DFT results

In5SnSb3Te (P1) / HSE06 with spin-orbit coupling / band gap with spin-orbit coupling in HSE06 0.00 eV